BGa2In2Sb5 (I-4m2, No. 119)
functional: r2SCAN
energy of formation: 0.02 eV/atom

Ca3O6Te (R-3, No. 148), temp. 300 K
functional: r2SCAN
lattice thermal conductivity within one 100 nm grain (a): 2.7 W/(m K)
lattice thermal conductivity within one 100 nm grain (b): 2.7 W/(m K)
lattice thermal conductivity within one 100 nm grain (c): 2.2 W/(m K)

FeCoSn2 (P2/m)
functional: r2SCAN
energy of formation: 0.07 eV/atom

monoclinic O2Zr (P2_1/c, No. 14), N dopant on an O site (NO), site multiplicity 4, Wyckoff letter e, coordinates 0.43 0.17 0.66
functional: r²SCAN with HSE06 band edges
remark: further charges may be stable
transition level above valence band (+3/+2): 1.52 eV
transition level below conduction band (+3/+2): 3.69 eV
transition level above valence band (+2/+1): 1.67 eV
transition level below conduction band (+2/+1): 3.54 eV
transition level above valence band (+1/0): 1.71 eV
transition level below conduction band (+1/0): 3.49 eV

double perovskite GeLa2MgO6, Al dopant on a Ge site (AlGe)
functional: r²SCAN with HSE06 band edges
zero phonon line (electron capture at charge 0): 5.10 eV
relaxation energy (electron capture at charge 0): 1.29 eV
mean phonon energy (electron capture at charge 0): 59 meV
lower bound on the Huang Rhys factor (electron capture at charge 0): 22.0
classical barrier to nonradiative capture (electron capture at charge 0): 2.82 eV
emission peak if radiative (electron capture at charge 0): 3.81 eV

SmNiB4 (I4/mmm)
functional: r2SCAN
mean Bader basin volume (Sm): 15.6 Å³
mean Bader basin volume (Ni): 11.4 Å³
mean Bader basin volume (B): 8.7 Å³

BiTeO4 (C2), Bi vacancy, site 4c at 0.23 0.51 0.1
functional: r²SCAN with HSE06 band edges
remark: further charges may be stable
transition level above valence band (+1/0): 1.52 eV
transition level below conduction band (+1/0): 2.22 eV
transition level above valence band (0/-1): 1.55 eV
transition level below conduction band (0/-1): 2.19 eV

Nb4NiSi (niobium nickel silicide) (P4/mcc, No. 124)
functional: r2SCAN
plasma energy: 2.8 eV
root mean square Fermi speed: 0.22 ×10⁶ m/s
coupling weighted logarithmic mean phonon energy: 18 meV
coupling weighted root mean square phonon energy: 21 meV
lambda times mean square phonon energy: 280 meV²
phonon energy below which half of lambda lies: 18 meV

Cs3YTa2O8 (cesium yttrium tantalum oxide) (P-3m1, No. 164)
functional: r2SCAN
field gradient Vzz (Y): 0.48 ×10²¹ V/m²
field gradient's asymmetry (Y): 0.00
field gradient Vzz (Ta): 1.17 ×10²¹ V/m²
field gradient's asymmetry (Ta): 0.00
quadrupole coupling size (Ta): 89.6 MHz
highest NQR line (Ta): 19.2 MHz

C13H12O6 (P2_1, No. 4)
functional: r²SCAN+rVV10 shifted to the HSE06 gap
refractive index at 589 nm (along b): 1.61
refractive index at 589 nm (at 22° from a): 1.70
refractive index at 589 nm (at 30° from c): 1.81

ZnCoPdO4 (Imma), at 600 K
functional: r²SCAN+U
median free path (heat carriers): 54 nm
median speed (heat carriers): 3.1 km/s
median lifetime (heat carriers): 15 ps

KBi7Cu7RuO8Se8 (Pm)
functional: r2SCAN
density: 8.06 g/cm³
energy above competing phases: 38 meV/atom
cohesive energy: 3.65 eV/atom

Pb2AuI7 (P-1), electrons
functional: r²SCAN with spin–orbit coupling
remark: The undoped crystal's own electrons and holes change the coefficient by 10 μV/K or more up to 10¹⁹ per cm³ at 900 K, and the second set's often at heavier doping and lower temperature too. Those values hang on the gap, and on giving electrons and holes the same relaxation time. r2SCAN usually makes a gap too narrow. HSE06 gives these bands a gap of 1.29 eV
highest power factor over relaxation time (300 K): 25 ×10¹⁰ W/(m K² s)
highest power factor over relaxation time (600 K): 35 ×10¹⁰ W/(m K² s)
highest power factor over relaxation time (900 K): 35 ×10¹⁰ W/(m K² s)

Zn2HfO4 (zinc hafnium oxide) (C2/m, No. 12), (010)-plane biaxial strain: -0.5%
functional: HSE06
calculated band gap: 4.57 eV

CIn2NTi4 (P-3m1, No. 164)
functional: r2SCAN
plasma frequency: 3.07 eV
rms Fermi velocity: 3.56 ×10⁵ m/s
resistivity times mean free path: 20.9 ×10⁻¹⁶ Ω m²
lowest plasma frequency: 2.13 eV
highest plasma frequency: 3.44 eV
resistivity times mean free path along best axis: 16.0 ×10⁻¹⁶ Ω m²

Ba3WO6 (R-3)
functional: GW (G0W0 from r²SCAN)
calculated band gap: 4.56 eV